First-principles data

crystal; space group; theory; result
Sr3CdFe2O6; C2/m; PBE; unit cell volume (24 atoms) 349.0 Å³
Hf2VMo2; R-3m; r²SCAN+SOC; volume of the conventional unit cell (hexagonal axes, Z = 3) 260.0 Å³
Y2Zn3Al; Cm; r2SCAN; unit cell volume (Z = 2) 240.4 Å³
TaNb4Sb4; I4/m; r²SCAN+rVV10; "unit cell volume 379.6 Å³; number of formula units Z 2"
magnesium cyanamide (MgCN2); R-3m; PBEsol; unit cell volume (hexagonal axes, 12 atoms) 85.70 Å³
Sr2YFeO6; Fm-3m; vdW-DF2; "volume of the unit cell 556.9 Å³; number of atoms in the cell 40"
hexagonal YAlO3; P63/mmc; revPBE+D3; "volume of the conventional unit cell 117.9 Å³; number of atoms in the cell 10"
Ag2PbSnS4; I222; r²SCAN+rVV10; cell volume (16 atoms) 371.7 Å³